Calculated properties

- tetragonal ordered AlAs0.5P0.5 (P-4m2): r2SCAN max. thickness-shear k² 0.0 %, max. e31,f (clamped film) 0.03 C/m2, maximum energy harvesting figure of merit 0 GPa